Computed values

Calculations on tetragonal Y2CuZnAs2O2 (space group P-4m2, #115) with r2SCAN yield a highest phonon frequency of 603 cm-1, a mean phonon frequency of 221 cm-1, a Debye temperature of the mean phonon frequency of 423 K, a widest phonon gap of 68 cm-1, a zero point energy of 41.0 meV/atom and an isochoric specific heat at 298 K of 0.362 J/(g K). With r2SCAN, we obtain for rock-salt HfC (space group Fm-3m) a formation energy of -1.10 eV per atom. Measurements on it find a formation enthalpy of -230.3 kJ/mol (B1, 298 K). Calculations on rhombohedral CoCrO3 (space group R3c, #161) with r2SCAN yield a formation energy of -1.85 eV per atom. Calculations on Fe2Pd9In (space group P4/mmm) with r2SCAN yield an elastic constant (C11) of 226 GPa, an elastic constant (C12) of 152 GPa, an elastic constant (C13) of 152 GPa, an elastic constant (C33) of 223 GPa, an elastic constant (C44) of 83.2 GPa and an elastic constant (C66) of 84.2 GPa. With Boltzmann transport at a constant relaxation time (r²SCAN's bands fitted to HSE06's, with spin-orbit coupling), we obtain for 1T-SnSe2 (space group P-3m1) (temperature: 600, bands: hse06, doping: 19) a Seebeck coefficient with 10¹⁹ holes per cm³ at 600 K from the bands alone of 469 μV/K, a conductivity mass with 10¹⁹ holes per cm³ at 600 K of 0.74 mₑ, a complexity factor with 10¹⁹ holes per cm³ at 600 K of 4.2, a peak power factor with holes at 600 K for 10 fs of 36.0 μW/(cm K²), a peak power factor with holes at 600 K for 10 fs along the best axis of 56.7 μW/(cm K²) and a ratio of the best axis's peak power factor with holes at 600 K to the worst axis's at that doping of 2.3. With r²SCAN+U, we obtain for trigonal Cs3K2PuF9 (space group P-3m1, #164) a volume of 23.0 Å³ per atom. With HSE06, we obtain for rhombohedral LiTb2FeO6 (space group R-3, #148) (remark: 4f levels left out) a calculated least direct gap of 2.63 eV. Calculations on monoclinic Li4BeH6 (space group Cc, #9) with HSE06 yield a calculated least direct gap of 5.89 eV and a calculated band gap with spin-orbit coupling of 5.67 eV. Calculations on trigonal Cs3PmV2O8 (space group P-3m1, #164) with r2SCAN yield an electron mass (in the ab plane) of 1.1 m_e and an electron mass (along c) of 2.5 m_e. Calculations on orthorhombic ordered Mg0.5Hg0.5Se (space group Pmn21, #31) (at T = 300 K) with r²SCAN+rVV10 yield a median speed (heat carriers along the worst direction) of 0.89 km/s and a median lifetime (heat carriers along the worst direction) of 5.2 ps. With r²SCAN+rVV10, we obtain for ReOBr4 (space group I4/m) a magnetic moment of 0.17 μB per atom. With r2SCAN, we obtain for cubic Sc2NiIr (space group Fm-3m, #225) an absorption of a small sphere in water (400 to 700 nm) of 20 μm²/μm³ and an absorption of a small sphere in water (700 to 1350 nm) of 6.5 μm²/μm³. Calculations on tetragonal VW2Ru9 (space group P4/mmm, #123) with r2SCAN yield a permittivity at 633 nm (ε1) of -6.2 and a permittivity at 633 nm (ε2) of 37. Calculations on orthorhombic C20H30Br2Th (space group Fmm2, #42) with r²SCAN+rVV10 yield a quadrupole coupling size (Br) of 72.3 MHz and a highest NQR line (Br) of 38.3 MHz. With r2SCAN, we obtain for monoclinic LiAgP2 (space group Cc, #9) a volume of 17.9 Å³ per atom. With r2SCAN, we obtain for cubic Pt2CuGa (space group Fm-3m, #225) a volume of 13.9 Å³ per atom. With r2SCAN, we obtain for trigonal CsZnCoH6 (space group P312, #149) an electron effective mass of 0.89 electron masses. With r²SCAN+rVV10, we obtain for C8H13ClN2O4Pd (space group P21/m) an energy above hull of 542 meV/atom, a cohesive energy of 4.17 eV/atom and a density of 1.89 g/cm³. Calculations on tetragonal Ba10MnRu4O20 (space group I4/mmm, #139) with r²SCAN+U yield a mean on site force constant (Ba) of 109 N/m, a mean on site force constant (Mn) of 283 N/m, a mean on site force constant (Ru) of 395 N/m and a mean on site force constant (O) of 119 N/m. With r²SCAN+SOC, we obtain for Br_{P} in monoclinic La4GePTe2 (space group P2/m, #10) (1 in every 4 substituted) (remark: doubtful: it includes the strain energy of another functional's geometry) a substitution energy of 0.22 eV. Calculations on Ag substituting for Ga in rhombohedral LaGaO3 (space group R-3c) (1 in 8) with DD-RSH-CAM yield a calculated gap between filled and empty levels of 3.658 eV, a net spin moment of the cell of 2 μB and a largest spin moment on one atom of 0.912 μB. Calculations on Mg4LaCd (space group P4/mmm) with MACE-MPA-0 (machine-learned potential) yield a shear modulus (Hill average) of 14.70 GPa, a Young's modulus (Hill average) of 38.86 GPa, an elastic constant C11 of 39.57 GPa, an elastic constant C12 of 31.82 GPa, an elastic constant C13 of 34.31 GPa and an elastic constant C33 of 54.84 GPa. Calculations on p-type conduction in rhombohedral magnesium indium selenide (MgIn2Se4) (space group R-3m, #166) with HSE06 with spin–orbit coupling yield a Seebeck coefficient at 300 K (doping 1e+18 per cm³) of 523 μV/K, a Seebeck coefficient at 300 K (doping 1e+19 per cm³) of 327 μV/K, a Seebeck coefficient at 300 K (doping 1e+20 per cm³) of 154 μV/K and a Seebeck coefficient at 300 K (doping 1e+21 per cm³) of 77 μV/K. Calculations on pseudobrookite-type cobalt dititanate with HSE06, on the structure from r²SCAN+U yield an electronic permittivity in HSE06 of 4.81.